La2Co2Ag (Cmmm)
functional: r²SCAN
La-site V_zz: 8.05 ×10²¹ V/m²
asymmetry parameter η of the La EFG tensor: 0.61
magnitude of e²qQ/h at the La site: 40.1 MHz
highest nuclear quadrupole resonance frequency of lanthanum: 8.26 MHz
Co-site V_zz: -2.91 ×10²¹ V/m²
asymmetry parameter η of the Co EFG tensor: 0.50

K2Y2NpS6 (C2/m)
functional: r2SCAN+rVV10
K-site V_zz: -1.58 ×10²¹ V/m²
asymmetry parameter η of the K EFG tensor: 0.07
magnitude of e²qQ/h at the K site: 2.30 MHz
highest nuclear quadrupole resonance frequency of potassium: 1.15 MHz
Y-site V_zz: 2.48 ×10²¹ V/m²
asymmetry parameter η of the Y EFG tensor: 0.18

VZn2 (Cmcm)
functional: r²SCAN
V-site V_zz: -0.32 ×10²¹ V/m²
asymmetry parameter η of the V EFG tensor: 0.45
magnitude of e²qQ/h at the V site: 0.403 MHz
highest nuclear quadrupole resonance frequency of vanadium: 0.085 MHz

MnB2 (Pmmn)
functional: r²SCAN
Mn-site V_zz: -4.49 ×10²¹ V/m²
asymmetry parameter η of the Mn EFG tensor: 0.11
magnitude of e²qQ/h at the Mn site: 35.8 MHz
highest nuclear quadrupole resonance frequency of manganese: 10.7 MHz
B-site V_zz: -0.60 ×10²¹ V/m²
asymmetry parameter η of the B EFG tensor: 0.18

Ca3Pd8In (R3m)
functional: r²SCAN
In-site V_zz: 0.11 ×10²¹ V/m²
asymmetry parameter η of the In EFG tensor: 0.00
magnitude of e²qQ/h at the In site: 2.01 MHz
highest nuclear quadrupole resonance frequency of indium: 0.335 MHz

MgCoP2O7 (P-1)
functional: r2SCAN+U
Mg-site V_zz: -1.07 ×10²¹ V/m²
asymmetry parameter η of the Mg EFG tensor: 0.60
magnitude of e²qQ/h at the Mg site: 5.13 MHz
highest nuclear quadrupole resonance frequency of magnesium: 1.45 MHz
Co-site V_zz: -8.00 ×10²¹ V/m²
asymmetry parameter η of the Co EFG tensor: 0.90

Ba2SrB18 (P4/mmm)
functional: r²SCAN
Ba-site V_zz: -0.06 ×10²¹ V/m²
asymmetry parameter η of the Ba EFG tensor: 0.00
magnitude of e²qQ/h at the Ba site: 0.366 MHz
highest nuclear quadrupole resonance frequency of barium: 0.183 MHz
Sr-site V_zz: -0.04 ×10²¹ V/m²
asymmetry parameter η of the Sr EFG tensor: 0.00

Y3AgCd3Ga2 (P-62m)
functional: r²SCAN
Ga-site V_zz: -6.55 ×10²¹ V/m²
asymmetry parameter η of the Ga EFG tensor: 0.00
magnitude of e²qQ/h at the Ga site: 27.1 MHz
highest nuclear quadrupole resonance frequency of gallium: 13.5 MHz

K2Mg(SO4)2·6H2O (P21/c)
functional: r²SCAN
K-site V_zz: -0.58 ×10²¹ V/m²
asymmetry parameter η of the K EFG tensor: 0.85
magnitude of e²qQ/h at the K site: 0.846 MHz
highest nuclear quadrupole resonance frequency of potassium: 0.472 MHz
Mg-site V_zz: -1.16 ×10²¹ V/m²
asymmetry parameter η of the Mg EFG tensor: 0.33

Pr2MoC2 (P42/mnm)
functional: r²SCAN
Mo-site V_zz: -7.81 ×10²¹ V/m²
asymmetry parameter η of the Mo EFG tensor: 0.61
magnitude of e²qQ/h at the Mo site: 4.16 MHz
highest nuclear quadrupole resonance frequency of molybdenum: 1.17 MHz

Y2Pt3ZnSi4 (P-4m2)
functional: r²SCAN
Y-site V_zz: 3.75 ×10²¹ V/m²
asymmetry parameter η of the Y EFG tensor: 0.27
Zn-site V_zz: -3.23 ×10²¹ V/m²
asymmetry parameter η of the Zn EFG tensor: 0.00
magnitude of e²qQ/h at the Zn site: 9.53 MHz
highest nuclear quadrupole resonance frequency of zinc: 2.86 MHz

AgMg5S6 (C2/m)
functional: r²SCAN
Ag-site V_zz: -5.95 ×10²¹ V/m²
asymmetry parameter η of the Ag EFG tensor: 0.09

CsCuBr3 (C2221)
functional: r2SCAN+U+rVV10
Cu-site V_zz: -9.70 ×10²¹ V/m²
asymmetry parameter η of the Cu EFG tensor: 0.11
magnitude of e²qQ/h at the Cu site: 51.6 MHz
highest nuclear quadrupole resonance frequency of copper: 25.8 MHz

Co3OF5 (P-1)
functional: r2SCAN+U
O-site V_zz: -3.36 ×10²¹ V/m²
asymmetry parameter η of the O EFG tensor: 0.51
magnitude of e²qQ/h at the O site: 2.08 MHz
highest nuclear quadrupole resonance frequency of oxygen: 0.596 MHz

AgMgVO4 (I-4)
functional: r²SCAN
V-site V_zz: -1.07 ×10²¹ V/m²
asymmetry parameter η of the V EFG tensor: 0.00
magnitude of e²qQ/h at the V site: 1.34 MHz
highest nuclear quadrupole resonance frequency of vanadium: 0.288 MHz
O-site V_zz: -2.49 ×10²¹ V/m²
asymmetry parameter η of the O EFG tensor: 0.66

Ta12Cr (R-3m)
functional: r²SCAN
Cr-site V_zz: -1.46 ×10²¹ V/m²
asymmetry parameter η of the Cr EFG tensor: 0.00
magnitude of e²qQ/h at the Cr site: 5.31 MHz
highest nuclear quadrupole resonance frequency of chromium: 2.65 MHz

W2MoAl (P42/mmc)
functional: r²SCAN
Al-site V_zz: 0.42 ×10²¹ V/m²
asymmetry parameter η of the Al EFG tensor: 0.94
magnitude of e²qQ/h at the Al site: 1.50 MHz
highest nuclear quadrupole resonance frequency of aluminum: 0.400 MHz

CsIn5Te8 (C2/m)
functional: r2SCAN+rVV10
Cs-site V_zz: -5.49 ×10²¹ V/m²
asymmetry parameter η of the Cs EFG tensor: 0.46
magnitude of e²qQ/h at the Cs site: 0.455 MHz
highest nuclear quadrupole resonance frequency of cesium: 0.095 MHz

Cs3Tm3PuS8 (R-3m)
functional: r2SCAN+rVV10
Cs-site V_zz: -16.0 ×10²¹ V/m²
asymmetry parameter η of the Cs EFG tensor: 0.48
magnitude of e²qQ/h at the Cs site: 1.32 MHz
highest nuclear quadrupole resonance frequency of cesium: 0.277 MHz

ZrTiN (Pmmn)
functional: r²SCAN
Zr-site V_zz: 6.53 ×10²¹ V/m²
asymmetry parameter η of the Zr EFG tensor: 0.34
magnitude of e²qQ/h at the Zr site: 27.8 MHz
highest nuclear quadrupole resonance frequency of zirconium: 8.15 MHz
Ti-site V_zz: -4.73 ×10²¹ V/m²
asymmetry parameter η of the Ti EFG tensor: 0.19

ScMgZn17 (R3m)
functional: r²SCAN
Sc-site V_zz: 0.58 ×10²¹ V/m²
asymmetry parameter η of the Sc EFG tensor: 0.00
magnitude of e²qQ/h at the Sc site: 3.06 MHz
highest nuclear quadrupole resonance frequency of scandium: 0.657 MHz
Mg-site V_zz: 0.76 ×10²¹ V/m²
asymmetry parameter η of the Mg EFG tensor: 0.00

LaCu4AsP2 (P4/nmm)
functional: r²SCAN
La-site V_zz: -1.32 ×10²¹ V/m²
asymmetry parameter η of the La EFG tensor: 0.00
magnitude of e²qQ/h at the La site: 6.57 MHz
highest nuclear quadrupole resonance frequency of lanthanum: 1.41 MHz
Cu-site V_zz: -1.03 ×10²¹ V/m²
asymmetry parameter η of the Cu EFG tensor: 0.30

C14H10FNOS (P-1)
functional: r2SCAN+rVV10
F-site V_zz: 27.3 ×10²¹ V/m²
asymmetry parameter η of the F EFG tensor: 0.16

RbBrO4 (Pnma)
functional: r²SCAN
Rb-site V_zz: -1.97 ×10²¹ V/m²
asymmetry parameter η of the Rb EFG tensor: 0.29
magnitude of e²qQ/h at the Rb site: 6.36 MHz
highest nuclear quadrupole resonance frequency of rubidium: 3.23 MHz
Br-site V_zz: 0.50 ×10²¹ V/m²
asymmetry parameter η of the Br EFG tensor: 0.58

BaPt6Sb4 (I-42m)
functional: r²SCAN
Ba-site V_zz: 15.8 ×10²¹ V/m²
asymmetry parameter η of the Ba EFG tensor: 0.00
magnitude of e²qQ/h at the Ba site: 90.2 MHz
highest nuclear quadrupole resonance frequency of barium: 45.1 MHz
Sb-site V_zz: -13.4 ×10²¹ V/m²
asymmetry parameter η of the Sb EFG tensor: 0.64

SrLaSe2 (P4/mmm)
functional: r2SCAN+rVV10
Sr-site V_zz: 0.51 ×10²¹ V/m²
asymmetry parameter η of the Sr EFG tensor: 0.00
magnitude of e²qQ/h at the Sr site: 3.78 MHz
highest nuclear quadrupole resonance frequency of strontium: 0.631 MHz
La-site V_zz: 1.15 ×10²¹ V/m²
asymmetry parameter η of the La EFG tensor: 0.00

Sr2Ir3PtGa4 (P-4m2)
functional: r²SCAN
Sr-site V_zz: -1.08 ×10²¹ V/m²
asymmetry parameter η of the Sr EFG tensor: 0.97
magnitude of e²qQ/h at the Sr site: 7.99 MHz
highest nuclear quadrupole resonance frequency of strontium: 1.22 MHz

CaZn4Ga3 (P4/mmm)
functional: r²SCAN
Ca-site V_zz: 1.23 ×10²¹ V/m²
asymmetry parameter η of the Ca EFG tensor: 0.00
magnitude of e²qQ/h at the Ca site: 1.21 MHz
highest nuclear quadrupole resonance frequency of calcium: 0.260 MHz
Zn-site V_zz: -1.00 ×10²¹ V/m²
asymmetry parameter η of the Zn EFG tensor: 0.74

RbCaZnF6 (Imma)
functional: r²SCAN
Rb-site V_zz: 2.65 ×10²¹ V/m²
asymmetry parameter η of the Rb EFG tensor: 0.28
magnitude of e²qQ/h at the Rb site: 8.55 MHz
highest nuclear quadrupole resonance frequency of rubidium: 4.33 MHz
Ca-site V_zz: -5.04 ×10²¹ V/m²
asymmetry parameter η of the Ca EFG tensor: 0.15

Cr2SiB2 (Cmmm)
functional: r²SCAN
Cr-site V_zz: -1.25 ×10²¹ V/m²
asymmetry parameter η of the Cr EFG tensor: 0.03
magnitude of e²qQ/h at the Cr site: 4.53 MHz
highest nuclear quadrupole resonance frequency of chromium: 2.26 MHz
Si-site V_zz: -0.91 ×10²¹ V/m²
asymmetry parameter η of the Si EFG tensor: 0.03

BaLa2MgRu (P4/mmm)
functional: r²SCAN
Ru-site V_zz: -16.7 ×10²¹ V/m²
asymmetry parameter η of the Ru EFG tensor: 0.00
magnitude of e²qQ/h at the Ru site: 186 MHz
highest nuclear quadrupole resonance frequency of ruthenium: 55.8 MHz

La12Co6Si (Im-3)
functional: r²SCAN
La-site V_zz: 7.17 ×10²¹ V/m²
asymmetry parameter η of the La EFG tensor: 0.76
magnitude of e²qQ/h at the La site: 35.7 MHz
highest nuclear quadrupole resonance frequency of lanthanum: 7.18 MHz
Co-site V_zz: -3.60 ×10²¹ V/m²
asymmetry parameter η of the Co EFG tensor: 0.10